{"compound": "Ag1 P1 Rb2 Se4", "space_group": "P-1", "method": "r2SCAN with spin–orbit coupling", "valence-band spin splitting [meV]": 0.00, "valence-band linear Rashba/Dresselhaus spin-splitting coefficient [eV Å]": 0.00, "SOC-induced conduction-band spin splitting [meV]": 0.00, "spin-splitting strength α in the conduction band [eV Å]": 0.00}
{"compound": "S1 Si1 Te1", "space_group": "P2₁/c", "method": "r2SCAN+rVV10", "mean Bader charge on silicon atoms [e]": 1.80, "mean Bader charge on tellurium atoms [e]": -0.46, "mean Bader charge on sulfur atoms [e]": -1.34}
{"compound": "As1 Cu1 S2 Sc2", "space_group": "R3m", "method": "HSEsol", "total magnetic moment per atom [μB/atom]": 0.00}
{"compound": "P63/m Nb3Te4(10-10) on P3121 Te(10-10)", "method": "r2SCAN+rVV10", "remark": "this method failed a lab check: work of separation", "interfacial work of separation [J/m²]": 1.05}